Simulation summary

We ran r²SCAN shifted to the HSE06 gap+SOC on Ag1 Cs1 I2 [#140] and found that its refractive index at 589 nm (E ⊥ c) is 2.05 and its refractive index along the c axis at 589 nm is 2.16.
When La1 P5 [#11] is calculated with r²SCAN shifted to the HSE06 gap, the refractive index (589 nm, nearly ⊥ ab plane) is 3.79, the b-axis refractive index at 589 nm is 3.83 and the 589 nm refractive index along an indicatrix axis inclined at 4° to a is 3.91.
When Mn3B7O13F boracite is calculated with r²SCAN+U shifted to the HSE06 gap, the refractive index at 589 nm (E ⊥ c) is 1.67 and the refractive index along the c axis at 589 nm is 1.64.
When Ca3C3Te [P-6m2] is calculated with r²SCAN shifted to the HSE06 gap, the refractive index at 589 nm (E ⊥ c) is 2.44 and the refractive index along the c axis at 589 nm is 3.38.
When Bi1 Sb1 Se3 [#62] is calculated with r²SCAN+rVV10 shifted to the HSE06 gap, the refractive index for 589 nm light polarised parallel to the a-axis is 4.97, the b-axis refractive index at 589 nm is 5.45 and the refractive index along the c axis at 589 nm is 4.80.
When Ba4 Ga1 O8 Ta1 [#65] is calculated with r²SCAN shifted to the HSE06 gap, the refractive index for 589 nm light polarised parallel to the a-axis is 2.03, the b-axis refractive index at 589 nm is 2.04 and the refractive index along the c axis at 589 nm is 2.03.
We ran r²SCAN shifted to the HSE06 gap on Nd3Si2O8Cl [C2/c] and found that its refractive index (589 nm, 40° from c) is 1.85, its b-axis refractive index at 589 nm is 1.86 and its 589 nm refractive index along an indicatrix axis inclined at 31° to a is 1.88.
When Ca1 Cl2 (Pnnm) is measured, the refractive index is 1.52 (at 589 nm, 298 K). When Ca1 Cl2 (hydrophilite, Pnnm) is measured, the refractive index is 1.605 (at 589 nm). We ran r²SCAN shifted to the HSE06 gap on Ca1 Cl2 [#61] and found that its refractive index for 589 nm light polarised parallel to the a-axis is 1.74, its b-axis refractive index at 589 nm is 1.75 and its refractive index along the c axis at 589 nm is 1.75.
We ran r²SCAN+U shifted to the HSE06 gap on CsFeCl3·2H2O [#54] and found that its refractive index for 589 nm light polarised parallel to the a-axis is 1.72, its b-axis refractive index at 589 nm is 1.65 and its refractive index along the c axis at 589 nm is 1.69.
When Ba1 C2 K2 O6 [#166] is calculated with r²SCAN shifted to the HSE06 gap, the refractive index at 589 nm (E ⊥ c) is 1.62 and the refractive index along the c axis at 589 nm is 1.50.
When Ca2TiNbO6 [P21/m] is calculated with r²SCAN+U shifted to the HSE06 gap, the 589 nm refractive index along an indicatrix axis inclined at 25° to a is 2.26, the b-axis refractive index at 589 nm is 1.99 and the refractive index (589 nm, 26° from c) is 2.96.
When Al1 Ba1 Ga1 Te4 [#125] is calculated with r²SCAN+rVV10 shifted to the HSE06 gap, the refractive index at 589 nm (E ⊥ c) is 2.87 and the refractive index along the c axis at 589 nm is 3.15.
We ran r²SCAN+rVV10 shifted to the HSE06 gap on MnSn4Se5 [I4] and found that its refractive index at 589 nm (E ⊥ c) is 5.48 and its refractive index along the c axis at 589 nm is 5.43.
We ran r²SCAN+U shifted to the HSE06 gap on K2Co2F7 [Ama2] and found that its refractive index for 589 nm light polarised parallel to the a-axis is 1.60, its b-axis refractive index at 589 nm is 1.60 and its refractive index along the c axis at 589 nm is 1.56.
We ran r²SCAN shifted to the HSE06 gap on Mg3(AsO4)2 [I-4] and found that its refractive index at 589 nm (E ⊥ c) is 1.74 and its refractive index along the c axis at 589 nm is 1.70.
When Ca2 F8 U1 [#139] is calculated with r²SCAN+U shifted to the HSE06 gap, the refractive index at 589 nm (E ⊥ c) is 1.50 and the refractive index along the c axis at 589 nm is 1.52.